film of Fm-3m titanium nitride (100) on R-3m Ca₂PI(10-14) | r²SCAN+rVV10 | minimum interfacial distance: 2.59 Å | dipole-induced potential shift at the interface: -0.0597 eV
SrCa2CoF8 in P2/m | r²SCAN+U | elastic stiffness constant C46: 1.9 GPa
a-SiN (atomic ratio Si:N = 72:28, 2.377 g/cc) | r²SCAN+rVV10 (remark: a learned potential made the glass; this method failed its lab check; its conductivities tend to be low) | κ_AF at 600 K: 0.881 W m-1 K-1
Mg2Pd2Ga in Immm | BEEF-vdW | lowest optical phonon frequency at Γ (imaginary shown as negative): 65.15 cm⁻¹
Sr₃Ir₇Ga₂ in R-3m, No. 166 | DFT (r2SCAN) | elastic stiffness constant C11: 264 GPa | elastic stiffness constant C12: 117 GPa | elastic stiffness constant C13: 107 GPa | elastic stiffness constant C33: 298 GPa | elastic stiffness constant C44: 56.1 GPa | elastic stiffness constant C14: 7.5 GPa
hexagonal lanthanum oxide in P-3m1, No. 164 | r²SCAN+D4 | formation energy per atom: -3.74 eV atom⁻¹ [lab value: formation enthalpy = -1793.7 kJ/mol (A-type, 298 K)]
SrAs₂O₆ in P-31m, No. 162, C_O defect, under the most favorable growth conditions for the defect | r²SCAN with HSE06 band edges (remark: further charges may be stable) | E_form at the VBM (q = +1): 2.73 eV | E_form at the VBM (q = 0): 5.67 eV
Au₄InSn₂Bi in I4/mmm, No. 139 | DFT (r2SCAN) | absorption cross section per particle volume (C_abs/V) for a small sphere immersed in water, 400 to 700 nm: 7.0 μm²/μm³ | absorption cross section per particle volume (C_abs/V) for a small sphere immersed in water, 700 to 1350 nm: 1.6 μm²/μm³
TiAgF₆ in P-1, No. 2, biaxially strained by +1.5% in the (001) plane, cell otherwise fixed | hybrid DFT (HSE06) | lowest optical phonon frequency at Γ (imaginary shown as negative): 44.19 cm⁻¹
Rb₂TcI₄Br₂ in C2/m, No. 12 | r²SCAN+rVV10 | linear pressure coefficient of E_g: -83.3 meV/GPa | computed change in band gap per unit volumetric strain: 1.26 eV | computed volume deformation potential of the minimum direct band gap: 1.26 eV | slope of ln(magnetic moment) vs. ln(volume): 0.14 | bulk modulus under hydrostatic loading: 15.2 GPa
Sr2YCu2CoO7 in Ima2 | r²SCAN+U | elastic stiffness constant C11: 191 GPa | elastic stiffness constant C12: 75.6 GPa | elastic stiffness constant C13: 70.3 GPa | elastic stiffness constant C22: 243 GPa | elastic stiffness constant C23: 89.6 GPa | elastic stiffness constant C33: 261 GPa
Ta₂Nb₁₀InSn₃ in Pmmm, No. 47 | DFT (r2SCAN) | mean Ta Bader volume: 18.1 Å^3 | mean Nb Bader volume: 17.5 Å^3 | mean In Bader volume: 20.8 Å^3 | mean Sn Bader volume: 22.0 Å^3
β-zinc orthoarsenite, at a temperature of 300 K | DFT (r2SCAN) | cutoff frequency for 50% of the phonon heat transport: 35 cm⁻¹ | cutoff frequency for 90% of the phonon heat transport: 93 cm⁻¹
Y₂InC in P6₃/mmc, No. 194 | DFT (r2SCAN) | absorption cross section per particle volume (C_abs/V) for a small sphere immersed in water, 400 to 700 nm: 26 μm²/μm³ | absorption cross section per particle volume (C_abs/V) for a small sphere immersed in water, 700 to 1350 nm: 6.2 μm²/μm³
PrPdSn in P-62m, No. 189 | DFT (PBEsol) | mean density of states in a window of roughly ±0.2 eV centred on E_F: 2.602 states/eV per atom | spin polarisation in the vicinity of the Fermi level: 90.35 % | largest local spin magnetic moment μ_spin: 2.065 μB
Ce₂ZrO₆ in P-3m1, No. 164 | hybrid DFT (HSE06) | computed smallest direct gap: 3.504 eV
Zr₃Pd₂ in P4/mbm, No. 127 | DFT (r2SCAN) | volume per atom: 19.8 Å³ per atom
Y4Sb3Te in Pmm2 | DFT (r2SCAN) | volume per atom: 30.6 Å³ per atom
LaPd2O4 in I41/a, (001) surface, ending in half a plane of La over 2 O | DFT (r2SCAN) | surface formation energy: 1.84 J m⁻²
cadmium diarsenide in I4₁22, No. 98 | hybrid DFT (HSE06) | computed direct band gap: 1.50 eV
BaAu6Sn2 in P4/mmm | DFT (r2SCAN) | Re ε_r at 633 nm wavelength: -2.1 | imaginary part of the relative permittivity at 633 nm: 29
CaBePF in P4/nmm | r²SCAN shifted to the HSE06 gap | long-wavelength index of refraction: 2.49 | ion-clamped dielectric constant: 6.21 | refractive index n (λ = 589 nm): 2.67 | zero-frequency electronic birefringence Δn(0): 0.230 | birefringence at a wavelength of 589 nm: 0.320 | direct absorption onset at α = 1 μm⁻¹: 2.84 eV
Ba₃Al₃P₅ in R-3c, No. 167 | r²SCAN+rVV10 | lattice contribution to the thermal conductivity along a at 300 K (Boltzmann transport, r2SCAN functional): 1.27 W m-1 K-1 | lattice thermal conductivity along the b axis at 300 K (BTE, r2SCAN): 1.27 W m-1 K-1 | κ_ph ∥ c (300 K, BTE, r2SCAN): 1.63 W m-1 K-1 | phonon mean free path at 50% cumulative lattice thermal conductivity at 300 K (BTE, r2SCAN): 74.9 nm | average lattice thermal conductivity κ_L at 300 K without isotope scattering (Boltzmann transport equation, r2SCAN): 1.39 W m-1 K-1 | relative weight of four-phonon processes in the scattering of heat-conducting phonons at 300 K (r2SCAN Boltzmann transport): 5.2 %
Ca3AlSb3 in Cmce | r²SCAN+rVV10 | electron effective mass along the b axis: 0.39 m_e | effective mass of electrons along the crystallographic c axis: 0.45 m_e | m_e* along a: 0.66 m_e